Compound	Space group	System	Method	Remark	Defect formation energy E^f for a mid-gap Fermi level [eV]
Te	R-3	O on Te's site, in the growth that favours it most	r2SCAN+rVV10 with HSE06 band edges	further charges may be stable	1.26
KZn4P3	R-3m	P vacancy, site 6c at 0 0 0.27, in the growth that favours it most	r2SCAN with HSE06 band edges	further charges may be stable	1.25
La3ZnGaSe7	No. 173	Se vacancy (V_Se), site 6c at 0.09 0.57 0.73, in the growth that favours it most	r2SCAN+rVV10 with HSE06 band edges	further charges may be stable	1.76
LiGaSi2O6	No. 15	N replacing O (N_O), site 8f at 0.11 0.42 0.14, in the growth that favours it most	r2SCAN with HSE06 band edges	The perfect crystal gains by a distortion that a defect or a carrier set off in another calculation, so it is probably unstable at 0 K, and these numbers are for the undistorted form	1.99
AgBiF4	No. 123	Sr replacing Ag (Sr_Ag), in the growth that favours it most	r2SCAN with HSE06 band edges	-	0.79
HgZnS2	No. 8	Zn vacancy (V_Zn), site 2a at 0.75 0 0.24, in the growth that favours it most	r2SCAN with HSE06 band edges	further charges may be stable	1.59
4H-AlN	-	S replacing N (S_N), site 2a at 0 0 0.31, in the growth that favours it most	r2SCAN with HSE06 band edges	further charges may be stable	0.89
3C-SiC	No. 216	Fe replacing C (Fe_C), in the growth that favours it most	r2SCAN with HSE06 band edges	-	4.94
Zn2Si2SbAs3	No. 5	As antisite on the Sb site (As_Sb), in the growth that favours it most	r2SCAN with HSE06 band edges	Its formation energy is below zero at every Fermi level, so either the crystal takes up this defect in bulk, or a competing phase that would limit it isn't listed	-0.22
Ca4NiO6	No. 167	Nd replacing Ca (Nd_Ca), site 18e at 0.37 0 0.25, in equilibrium with the phases into which the crystal would decompose	r2SCAN with HSE06 band edges	further charges may be stable	0.09
ScSe2	No. 12	O replacing Se (O_Se), site 4i at 0.19 0 0.72, in the growth that favours it most	r2SCAN with HSE06 band edges	-	0.87
C12H16CaK2N12O16	No. 12	Si replacing N (Si_N), site 8j at 0.1 0.27 0.59, in equilibrium with the phases into which the crystal would decompose	r2SCAN+rVV10 with HSE06 band edges	further charges may be stable	8.76
rock-salt PbTe	Fm-3m	O on Te's site, in the growth that favours it most	r2SCAN+rVV10 with HSE06 band edges	-	0.98
monoclinic GaAlO3	C2/m	Al on Ga's site, in the growth that favours it most	r2SCAN with HSE06 band edges	-	-0.01
InAlP2	No. 115	Mg replacing Al (Mg_Al), in the growth that favours it most	r2SCAN with HSE06 band edges	-	0.24
3R-MoSeS	-	Nb replacing Mo (Nb_Mo), in the growth that favours it most	r2SCAN+rVV10 with HSE06 band edges	-	-0.39
Ta2PdS6	C2/m	P on S's site, site 4i at 0.01 0 0.24, in the growth that favours it most	r2SCAN+rVV10 with HSE06 band edges	-	1.74
Ga2Te5	No. 36	interstitial H atom (H_i), in the growth that favours it most	r2SCAN+rVV10 with HSE06 band edges	-	1.40
Na3AsS3	No. 198	N replacing S (N_S), in the growth that favours it most	r2SCAN with HSE06 band edges	-	2.71
Cd4Te3S	Pmm2	In on Cd's site, site 1a at 0 0 0, in the growth that favours it most	r2SCAN+rVV10 with HSE06 band edges	-	-0.18
Cu2HfTe3	C2/m	Cr on Hf's site, in the growth that favours it most	r2SCAN with HSE06 band edges	further charges may be stable	0.36
InSiSe3	No. 12	N replacing Se (N_Se), site 4i at 0.14 0 0.92, in the growth that favours it most	r2SCAN+rVV10 with HSE06 band edges	-	2.32
Hg2BeTe3	Cmc21	Te on Hg's site, in the growth that favours it most	r2SCAN+rVV10 with HSE06 band edges	further charges may be stable	1.33
Cs3LiTi7O16	No. 1	Ti vacancy (V_Ti), site 1a at 0.2 0.1 0.62, in the growth that favours it most	r2SCAN with HSE06 band edges	-	3.16